We ran r2SCAN on trigonal RhMnBaO6 in P312 (temp. 600 K) and found that its median heat-carrier speed in the least thermally conductive direction is 1.9 km/s and its median lifetime of heat-carrying phonons along the direction of lowest thermal conductivity is 5.2 ps.

We ran r2SCAN on beta-UCdO4 (temp. 600 K) and found that its median heat-carrier speed in the least thermally conductive direction is 2.0 km/s and its median lifetime of heat-carrying phonons along the direction of lowest thermal conductivity is 5.0 ps.

When CoMnSe2 in P-4m2 (at 300 K) is calculated with r2SCAN+rVV10, the v_median of heat carriers along the axis of largest κ is 1.5 km/s and the τ_median of heat carriers along the axis of largest κ is 13 ps.

We ran r2SCAN+U on trigonal NiSrTeO6 in P312 (temp. 300 K) and found that its v_median of heat carriers along the axis of largest κ is 2.4 km/s and its τ_median of heat carriers along the axis of largest κ is 12 ps.